First-principles data

Calculations on β-BiI (C2/m) with r2SCAN+rVV10 yield a stiffness coefficient c46 of -0.8 GPa. Calculations on LiGeTaO5 (P21/c, no. 14) with r²SCAN yield a Pugh's ductility index (B/G) of 2.01, a longitudinal wave speed cL of 5.85 km s⁻¹, a S-wave velocity VS of 3.20 km s⁻¹, a vm of 3.57 km s⁻¹, a TD of 457 K and a minimum lattice thermal conductivity κ_min of 1.3 W/m·K. Calculations on the (111) surface of RbNa2P (Fm-3m) with r2SCAN+rVV10 yield an E_surf of 0.35 J m⁻². With DD-RSH-CAM, we obtain for a Cl atom occupying a F lattice site (ClF) in AuOF (R-3, no. 148) a (+/0) thermodynamic transition level above the valence band edge of 0.96 eV and a (+/0) thermodynamic transition level below the conduction band edge of 4.24 eV. With r²SCAN, we obtain for thulium oxysulfide (Tm2O2S) (P-3m1, no. 164) a mean longitudinal optical phonon energy of 58 meV. With PBEsol+DMFT, we obtain for MnNiSeS (Pmm2, no. 25) (periodic 1/1 multilayer) a maximum PM-phase persistent d-shell moment of 1.394 μB, a maximum short-time (τ = 0) d-shell moment of 2.482 μB and a quasiparticle mass enhancement factor m*/mb of 2.148. Calculations on MnInGaTe4 (I-4) with M05-2X (remark: not the ground state) yield a magnetic moment of 0.71 μB/atom. With r²SCAN, we obtain for YV6Sn2Ge4 (P6/mmm, no. 191) a bulk modulus of 148 GPa. With MACE-MPA-0 (machine-learned potential), we obtain for Ti4Se5 (I4/m, no. 87) an E_f of -1.05 eV/atom. Calculations on Ga2Al6P6BiSb (Cm) (at 0.5 GPa) with r²SCAN yield a lattice parameter along the a axis of 27.25 Å, a cell length b of 3.975 Å, a unit-cell parameter c of 6.887 Å, a calculated density of 3.764 g cm⁻³, a mean NN distance of 2.404 Å and a shortest center-to-vertex distance in the P coordination polyhedron of 2.357 Å. With r²SCAN, we obtain for Ni3Pt (Cmmm, no. 65) a relative change in magnetic moment per unit volumetric strain, (dM/M)/(dV/V) of 0.59 and a hydrostatic bulk modulus of 225 GPa. With r²SCAN, we obtain for Sb3Te3O (P63/m) (on the lattice of Sb3Se3O) a mean NN distance of 2.466 Å and an average of the 6 shortest interatomic distances from the Te site of 3.082 Å.